Q: What does r²SCAN + SOC give for cesium bismuthide in Fm-3m (remark: The undoped crystal's own electrons and holes change the coefficient by 10 μV/K or more up to 10¹⁸ per cm³ at 600 K and up to 10¹⁹ at 900 K, and the second set's often at heavier doping and lower temperature too. Those values, of which some even have their sign reversed, hang on the gap, and on giving electrons and holes the same relaxation time. r2SCAN usually makes a gap too narrow. HSE06 gives these bands a gap of 0.54 eV)?
A: The intrinsic Seebeck coefficient at 600 K with DOS scattering is -489 μV/K and the intrinsic Seebeck coefficient at 900 K with DOS scattering is -317 μV/K.

Q: What does r2SCAN give for MnCo4Al5 in P4/mmm?
A: The r.m.s. amplitude of thermal vibration of Mn along the c-axis at T = 298 K is 0.058 angstrom, the u_rms,⊥c(Mn, 298 K) is 0.066 angstrom, the r.m.s. amplitude of thermal vibration of Co along the c-axis at T = 298 K is 0.060 angstrom, the u_rms,⊥c(Co, 298 K) is 0.059 angstrom, the r.m.s. amplitude of thermal vibration of Al along the c-axis at T = 298 K is 0.063 angstrom and the u_rms,⊥c(Al, 298 K) is 0.063 angstrom.

Q: What does r²SCAN+U give for PuMoF6 in C2/m?
A: The atomic volume is 14 Å³ per atom.

Task: estimate the r²SCAN+rVV10 result for Tl2Ag2USe4 in C2/m.
Answer: U local moment 2.04 μB

Task: estimate the r²SCAN+rVV10 result for C15H11NO3S in P-1.
Answer: E_hull 243 meV/atom, cohesive energy of the solid 5.23 eV atom⁻¹ and density 1.48 g cm⁻³

Task: estimate the r2SCAN result for CoAl2Si2 in C2/m.
Answer: percentage change in lattice constant a for a volume change of 1% 0.28, per cent change in b-axis length for a unit-cell volume change of 1 per cent 0.36 and relative change in cell parameter c (%) for a relative volume change of 1% 0.34

Q: What does LDA give for TiCuGe in P-62m (fixed TiPdGe cell)?
A: The D(E) averaged from about 0.2 eV below to about 0.2 eV above EF is 1.011 states/eV per atom.

Q: What does r²SCAN + SOC give for p-type carriers in Ge2SiS4 in P21/c?
A: The maximum PF/τ at 300 K is 9.5 ×10¹⁰ W/(m K² s), the maximum PF/τ at 600 K is 15 ×10¹⁰ W/(m K² s) and the maximum PF/τ at 900 K is 17 ×10¹⁰ W/(m K² s).